At the r²SCAN level, Y<sub>2</sub>Ru<sub>2</sub>Ge (yttrium ruthenium germanide) (C2/c) shows a bulk modulus B of 116 GPa.
According to r²SCAN, Sc<sub>5</sub>Sn<sub>3</sub>P (scandium tin phosphide) (P6<sub>3</sub>/mcm) has an average QTAIM atomic volume of Sc of 12.5 Å³, an average QTAIM atomic volume of Sn of 37.1 Å³ and an average QTAIM atomic volume of P of 24.0 Å³.
According to HSE06, MgP<sub>4</sub> (magnesium phosphide) (P2<sub>1</sub>/c) has a calculated band-gap energy of 1.22 eV.
At the HSE06 level, NiPdCl<sub>6</sub> (nickel palladium chloride) (P-31c) shows a calculated minimum direct band gap of 2.48 eV.
At the r²SCAN level, K<sub>3</sub>Al(PO<sub>4</sub>)<sub>2</sub> (C2/m) shows a cell volume per atom of 12.8 Å³ per atom.
At the HSE06 + SOC level, electron carriers in CsGaS<sub>2</sub>-mC16 shows a max. power factor/τ (T = 300 K) of 20 ×10¹⁰ W/(m K² s), a max. power factor/τ (T = 600 K) of 44 ×10¹⁰ W/(m K² s) and a max. power factor/τ (T = 900 K) of 61 ×10¹⁰ W/(m K² s).
At the r2SCAN with HSE06 band edges level, carbon at the oxygen position (CO) in RbZr<sub>2</sub>(PO<sub>4</sub>)<sub>3</sub> (R-3c) (site 36f at 0.05 0.21 0.2, in the growth that favours it most) (remark: further charges may be stable) shows a defect formation energy ΔH<sub>D</sub>,q (q = +4, E<sub>F</sub> = E<sub>V</sub>) of -3.50 eV, a defect formation energy ΔH<sub>D</sub>,q (q = +3, E<sub>F</sub> = E<sub>V</sub>) of -1.71 eV, a defect formation energy ΔH<sub>D</sub>,q (q = +1, E<sub>F</sub> = E<sub>V</sub>) of 2.47 eV, a defect formation energy ΔH<sub>D</sub>,q (q = 0, E<sub>F</sub> = E<sub>V</sub>) of 4.42 eV and a defect formation energy ΔH<sub>D</sub>,q (q = -1, E<sub>F</sub> = E<sub>V</sub>) of 8.43 eV.
At the r2SCAN+rVV10 level, P-4m2 InGaP<sub>2</sub>(100) [zincblende (110)]/Amm2 BaTiO<sub>3</sub>(100), lattice match 4 shows a work of separation per unit area of 0.711 J m⁻², a smallest cross-interface atomic separation of 2.20 angstrom and an interface dipole Δ of 0.634 eV.
According to r²SCAN, CaZn<sub>2</sub>Al intermetallic (Cmcm) has a bulk resistivity times mean free path along the axis where the product is largest of 23.1 ×10⁻¹⁶ Ω m².
At the GGA-PBEsol level, LuTaSe<sub>4</sub> (lutetium tantalum selenide) (P2/c) (-1% uniaxial strain along [010]) shows a lowest q = 0 optical phonon frequency ν<sub>opt</sub> (minus sign if imaginary) of 39.45 cm⁻¹.
According to r²SCAN, MgBeSe<sub>2</sub> (magnesium beryllium selenide) (I-42d) has a powder d<sub>eff</sub> of 3.15 pm/V, a maximum SHG coefficient d for parallel pump and harmonic polarizations of 4.30 pm/V and a Miller coefficient of 0.051 pm/V.
At the r2SCAN+rVV10 level, C<sub>8</sub>H<sub>5</sub>F<sub>3</sub>O<sub>2</sub> (P2<sub>1</sub>/c) shows a formation energy per atom of -0.64 eV/atom.
According to GGA-PBEsol, In4SnO8 (C2/m) (-2.4% uniaxial strain along [001], other dimensions held) has a static dielectric constant of 11.3.
At the r²SCAN level, NaCl-type ZrAs shows a Zr 4d contribution to N(E<sub>F</sub>) in states per eV per Zr atom of 0.84, an As 4s contribution to N(E<sub>F</sub>) in states per eV per As atom of 0.009 and an As 4p contribution to N(E<sub>F</sub>) in states per eV per As atom of 0.11.
According to r2SCAN + SOC, holes in the valence band of ZnAl<sub>2</sub>Te<sub>3</sub>Se (P1) has a S at carrier concentration 1e+18 cm⁻³ and T = 900 K of 692 μV/K, a S at carrier concentration 1e+19 cm⁻³ and T = 900 K of 495 μV/K, a S at carrier concentration 1e+20 cm⁻³ and T = 900 K of 305 μV/K and a S at carrier concentration 1e+21 cm⁻³ and T = 900 K of 142 μV/K.
According to r²SCAN, Ca<sub>4</sub>Au<sub>10</sub>In<sub>3</sub> intermetallic (Cmce) has an avg. Bader charge (Ca) of 1.44 e, an avg. Bader charge (Au) of -0.77 e and an avg. Bader charge (In) of 0.64 e.
According to HSE06 + SOC, electron carriers in TlAlCl<sub>4</sub> (thallium aluminum chloride) (Pnma) has a S at carrier concentration 1e+18 cm⁻³ and T = 300 K of -684 μV/K, a S at carrier concentration 1e+19 cm⁻³ and T = 300 K of -485 μV/K, a S at carrier concentration 1e+20 cm⁻³ and T = 300 K of -289 μV/K and a S at carrier concentration 1e+21 cm⁻³ and T = 300 K of -100 μV/K.
According to HSE06, Ba<sub>8</sub>PN<sub>3</sub>Br<sub>4</sub> (R-3m) has a calculated energy gap including spin-orbit interaction of 1.83 eV.
According to r2SCAN+rVV10, WTeSe (P-3m1) (at 300 K) has a phonon frequency below which 50% of the heat is carried of 60 cm⁻¹ and a phonon frequency below which 90% of the heat is carried of 98 cm⁻¹.
At the HSE06 level, the (100) facet of Ba<sub>2</sub>Sr<sub>6</sub>Ca intermetallic (C2/m) (12.5 Å film) (remark: doubtful: it includes the strain energy of another functional's geometry) shows a surface formation energy of 0.39 J m⁻².
At the HSE06 level, Te substituting for I in a sheet of InPbClI2 (8.33% Te) (remark: doubtful) shows a work function φ of 4.76 eV.
According to HSE06, zinc at the silver position (ZnAg) (site 2 of 2) in Ag<sub>2</sub>PbSnCl<sub>6</sub> (silver lead tin chloride) (R3) (25% Zn) (remark: doubtful) has a M<sub>tot</sub> per cell of 0.500 μB and a maximum site-projected spin moment of 0.071 μB.
At the LDA level, TiMo<sub>3</sub>Se<sub>8</sub> (titanium molybdenum selenide) (Pmm2) shows an average DOS within approximately ±0.4 eV of the Fermi level of 0.377 states/eV per atom.
According to r2SCAN+U, Cs<sub>2</sub>LaPuO<sub>6</sub> (cesium lanthanum plutonium oxide) (Fm-3m) has an avg. Bader charge (Cs) of 0.84 e, an avg. Bader charge (La) of 2.19 e, an avg. Bader charge (Pu) of 2.75 e and an avg. Bader charge (O) of -1.10 e.